r²SCAN+U run on K₂U(PO₄)₂ (space group No. 147) finished: E_hull = 0.0 meV atom⁻¹, mass per unit volume = 3.80 g/cm^3